Simulation summary

crystal, symmetry, functional, remark, result
antiperovskite Lu3InN, Pm-3m, r2SCAN, -, volume of the conventional unit cell 101.0 Å³; number of formula units Z 1; volume per atom 20.19 Å³
InGa₅, "Cmmm, no. 65", r2SCAN, -, volume of the conventional unit cell (Z = 2) 232.4 Å³
Ga₆AlBN₄As₄, "P1, no. 1", vdW-DF2, doubtful: this method may have relaxed the cell to another structure than the given one, volume of the conventional unit cell 285.6 Å³; number of atoms in the cell 16
Cd₃HgTe₄, "Pm, no. 6", PBEsol, -, volume of the conventional unit cell 274.1 Å³; number of formula units Z 1
CoNi₃, "Imm2, no. 44", PBEsol, -, volume of the conventional unit cell (8 atoms) 83.30 Å³
perovskite-type LuRh₃B, -, PET-OMAD-S (machine-learned potential), -, volume of the conventional unit cell (5 atoms) 70.11 Å³
Ra₂PbMoO₆, "I4/m, no. 87", r2SCAN, -, volume of the conventional unit cell (Z = 2) 332.2 Å³
Ga₂Al₂AsSb₃, "C2, no. 5", PBEsol, -, volume of the conventional unit cell 437.0 Å³; number of formula units Z 2